Calculated properties

Compound & Symmetry & Functional & Result \\
\hline
cubic SmRh & Pm$\bar{3}$m, #221 & r2SCAN & electrical resistivity due to phonon scattering at room temperature in the direction of highest conductivity, calculated with r²SCAN 14.73 μΩ-cm \\
monoclinic TiV$_{2}$C$_{3}$ & C2/m, #12 & r2SCAN & electrical resistivity due to phonon scattering at room temperature in the direction of highest conductivity, calculated with r²SCAN 32.83 μΩ-cm \\
monoclinic MgTi$_{4}$N$_{5}$ & C2/m, #12 & r2SCAN & electrical resistivity due to phonon scattering at room temperature in the direction of highest conductivity, calculated with r²SCAN 32.80 μΩ-cm; resistivity ratio of the least conductive to the most conductive direction at the r2SCAN level 1.35; electrical resistivity due to phonon scattering at 77 K, calculated with Ziman's formula and the r2SCAN functional 2.93 μΩ-cm; temperature coefficient of resistivity (TCR) due to electron-phonon scattering at room temperature, calculated with r2SCAN 0.442 % per K; electron transport lifetime τ$_{tr}$ at room temperature (Drude model, r2SCAN) 5.8 fs; Drude plasma frequency calculated with r2SCAN 4.68 eV \\